half-Heusler ErNiBi [F-43m] | N12 | unit cell volume (Z = 4): 268.4 Å³ | volume per atom: 22.37 Å³
orthorhombic TiWSi4 [F222] | MACE-MPA-0 (machine-learned potential) | conventional cell volume: 328.2 Å³ | number of formula units Z: 4
Cu2CdSnO4 [P4mm] | DFT-PBE | unit cell volume (Z = 1): 124.4 Å³
hexagonal ruthenium sesquisilicide [P6_3/mmc] | DFT-r2SCAN | conventional cell volume: 147.4 Å³ | number of formula units Z: 2 | volume per atom: 14.74 Å³
tetragonal Gd3O4 [I4/mmm] | DFT-r2SCAN | cell volume V (Z = 2): 218.4 Å³
GdYC2I2 [Cm] | r2SCAN+rVV10 | unit cell volume (Z = 2): 298.2 Å³
orthorhombic V2PtSi2 [Immm] | DFT-r2SCAN | cell volume (10 atoms): 137.3 Å³
trigonal TlPaTeO6 [P-31c] | DFT-r2SCAN | cell volume (Z = 2): 329.2 Å³
orthorhombic barium bromoiodide [Pnma] | r2SCAN+rVV10 | conventional cell volume (Z = 4): 442.7 Å³
hexagonal TaV3C4 [P-6m2] | DFT (LDA) | cell volume V: 87.21 Å³ | number of formula units Z: 1 | volume per atom: 10.90 Å³
rhombohedral Ti3Mo2 [R-3m] | rMS-RPBEl | unit-cell volume (hexagonal axes): 244.0 Å³ | number of atoms in the cell: 15
orthorhombic Sc5SbAs3S [Imm2] | MACE-MPA-0 (machine-learned potential) | volume of the conventional unit cell: 422.6 Å³ | number of atoms in the cell: 20
CdHfTeO6 [P-31c] | DFT-r2SCAN | unit-cell volume (18 atoms): 234.7 Å³
trigonal Sc3MgB4H [P3m1] | DFT-r2SCAN | unit-cell volume (Z = 1): 108.9 Å³
rhombohedral cadmium metasilicate [R-3] | DFT-r2SCAN | cell volume V (hexagonal axes): 312.3 Å³ | number of atoms in the cell: 30
monoclinic Sc2Hf3P6 [C2/m] | DFT-r2SCAN | volume of the conventional unit cell (Z = 2): 435.8 Å³